{"compound": "R-3c Ti2O3(01-12) on P6/mmm BaAg5(11-21)", "method": "r2SCAN+rVV10", "separation work [J/m2]": 1.18, "d_min (film–substrate) [Å]": 2.57, "ΔΦ (Ti2O3 relative to BaAg5) [eV]": -0.399}
{"compound": "Pm-3m LaSn3(111) on R3m InSe(0001)", "method": "r2SCAN+rVV10", "remark": "this method failed a lab check: work of separation", "separation work [J/m2]": 0.464}